AlMo₂W (space group P4₂/mmc, tetragonal) by r2SCAN meta-GGA (remark: metallic, and in good metals electrons carry most of the heat) => carrier thermal conductivity LσT at 300 K calculated with PBEsol 37 W/mK, bulk-to-shear modulus ratio 1.79, longitudinal speed of sound 6.25 km/s, sound velocity vT (shear mode) 3.54 km/s, mean sound speed 3.93 km/s, TD 473 K, minimum lattice thermal conductivity 1.2 W/mK
VLaO₃ (space group Imma, orthorhombic) by GGA-PBEsol => magnetization M 0.00 μB per atom
CrAlGa₂O₆ (space group R3, rhombohedral), at 600 K by r2SCAN+U => a-axis lattice thermal conductivity of a single 100 nm grain 4.9 W/mK, intragrain lattice thermal conductivity along b for a grain size of 100 nm 4.9 W/mK, grain-interior phonon thermal conductivity parallel to c at 100 nm grain size 5.2 W/mK
AlAgP₂Se₆ (space group C2, monoclinic) by r2SCAN+rVV10 => elastic stiffness C46 -1.2 GPa
anatase TiO₂ (space group I4₁/amd, tetragonal), P interstitial by HSE06 hybrid DFT => E(5+/4+) - E_VBM 3.56 eV, E_CBM - E(5+/4+) 0.11 eV
YLa₃O₆ (space group R3̄, rhombohedral), substitutional F impurity at the O site, site 18f at 0.03 0.21 0.41, in the growth that favours it most by r2SCAN with HSE06 band edges => defect formation energy ΔHD,q (q = +1, EF = EV) -3.95 eV, defect formation energy ΔHD,q (q = 0, EF = EV) 1.00 eV, defect formation energy ΔHD,q (q = -1, EF = EV) 6.12 eV
PtRh₂LaB (space group P4/mmm, tetragonal) by r2SCAN meta-GGA => absorption cross section per unit volume of a small sphere in water from 400 to 700 nm 12 μm²/μm³, absorption cross section per unit volume of a small sphere in water from 700 to 1350 nm 2.8 μm²/μm³
CrSnO4 (space group P21/c), at 600 K by r2SCAN+U => phonon frequency below which 50% of the heat is carried 87 cm⁻¹, phonon frequency below which 90% of the heat is carried 260 cm⁻¹
HgBeS2 (space group I-42d) by r2SCAN meta-GGA => Fröhlich coupling constant α for electrons 1.00, polaron binding energy for electrons 27 meV, electron polaron effective mass 0.29 m_e, Fröhlich polaron coupling constant for holes 1.60, stabilisation energy of the hole polaron 44 meV, effective mass of the hole polaron 0.88 m_e
DyLiP₄O₁₂ (space group C2/c, monoclinic), at 600 K by r2SCAN meta-GGA => phonon frequency below which 50% of the heat is carried 57 cm⁻¹, phonon frequency below which 90% of the heat is carried 535 cm⁻¹
IrCo₄Fe (space group P4/mmm, tetragonal) by r2SCAN meta-GGA => quadrupole asymmetry parameter for iron 0.00
HgPoCl (space group C2/m) by r2SCAN+rVV10 => m*_DOS (electrons) 0.26 m_e, NC (300 K) 3.4e+18 cm^-3, energy difference between the first and second conduction bands 1.20 eV, valence-band hole effective mass 0.19 m_e, effective hole mass for density of states calculations 0.83 m_e, VB effective density of states at 300 K 1.9e+19 cm^-3